Computed values

Within r2SCAN meta-GGA, VFe6Pd12 (space group R-3, no. 148) is found to have an energy above the convex hull of 38 meV/atom, a cohesive energy Ec of 4.46 eV per atom, a DOS at the Fermi level of 0.61 per eV per atom, an unrenormalised electronic heat capacity coefficient of 27.4 mJ/(mol K²) and a mass per unit volume of 10.26 g cm⁻³. Within r2SCAN meta-GGA, Y6AuC3 (space group P2_1/m, no. 11) is found to have an energy above the convex hull of 50 meV/atom, a cohesive energy Ec of 5.58 eV per atom, a DOS at the Fermi level of 0.54 per eV per atom, an unrenormalised electronic heat capacity coefficient of 12.6 mJ/(mol K²), a mass per unit volume of 5.96 g cm⁻³ and a formation energy per atom including spin-orbit coupling of -0.492 eV per atom.